Calculations on a RuIr(10-10) slab (P-3m1) (4.7 Å thin film) with PET-OMAD-S (machine-learned potential) yield a specific surface energy of 2.91 J m⁻².
With PBEsol, we obtain for a PdCu2(001) slab (I4/mmm) (8.9 Å thin film) a specific surface energy of 1.96 J m⁻².
Calculations on the (11-20) surface of SrAu2AgAl2 (P-3m1) (8.8 Å film) with r²SCAN yield a specific surface energy of 0.99 J m⁻².
With r2SCAN+rVV10, we obtain for a SrAg2SiSe4(010) slab (I222) (2 Se termination above SrAg2Si) a specific surface energy of 0.40 J m⁻².
With r²SCAN, we obtain for a Ni18Ge7Si2(01-12) slab (R3m) (spin polarisation off) a specific surface energy of 1.75 J m⁻².
With r²SCAN, we obtain for a Fe5Al6(001) slab (Immm) a specific surface energy of 1.85 J m⁻².
Calculations on a NaC(010) slab (Immm) (16.2 Å thin film) with SevenNet-0 (machine-learned potential) yield a specific surface energy of 0.50 J m⁻².
Calculations on a MgB4(101) slab (Pnma) with r2SCAN+rVV10 yield a specific surface energy of 2.29 J m⁻².
With r²SCAN, we obtain for a LaAg8Al4(101) slab (I4/mmm) a specific surface energy of 1.10 J m⁻².
With vdW-DF3-opt1, we obtain for an Y2CuSe(100) slab (Cmcm) (7.7 Å thin film) (remark: doubtful: it includes the strain energy of another functional's geometry) a specific surface energy of 1.37 J m⁻².
With PET-OMAD-S (machine-learned potential), we obtain for an InSn3(0001) slab (P63/mmc) (5.5 Å thin film) a specific surface energy of 0.32 J m⁻².
With r2SCAN+rVV10, we obtain for a Cu2TeSe2(11-2) slab (C2/m) a specific surface energy of 0.11 J m⁻².
Calculations on the (100) surface of Ba2ZnBi2 (Cmc21) (4.9 Å film) with MACE-MPA-0 (machine-learned potential) yield a specific surface energy of 0.43 J m⁻².
Calculations on a MgGa10O16(0001) slab (R3m) with r²SCAN yield a specific surface energy of 0.90 J m⁻².
With r2SCAN+SOC, we obtain for the (001) surface of La2AsSe (I41/amd) (6.1 Å film) a specific surface energy of 0.64 J m⁻².
With r²SCAN, we obtain for the (001) surface of Th2Tl (I4/mcm) a specific surface energy of 1.15 J m⁻².
With r²SCAN, we obtain for a CdSe(201) slab (P42/mnm) a specific surface energy of 0.33 J m⁻².
Calculations on a Nb7Ru6B8(10-10) slab (P6/m) (Ru termination above NbRu) with r²SCAN yield a specific surface energy of 3.15 J m⁻².
With r2SCAN+rVV10, we obtain for a Ga2TeSe2(100) slab (I41md) a specific surface energy of 0.61 J m⁻².
With r2SCAN+rVV10, we obtain for a Mo7SeF48(211) slab (Im-3m) a specific surface energy of 1.07 J m⁻².
With PBEsol, we obtain for a ScTi2N3(010) slab (Immm) (8.6 Å thin film) a specific surface energy of 1.38 J m⁻².
With r²SCAN, we obtain for a NdAg8Zn4(100) slab (I4/mmm) a specific surface energy of 1.04 J m⁻².
Calculations on a WBO4(111) slab (Amm2) with r²SCAN (remark: may be polar) yield a specific surface energy of 0.89 J m⁻².
Calculations on a Nb2O5(100) slab (C2/m) with r2SCAN+rVV10 yield a specific surface energy of 0.58 J m⁻².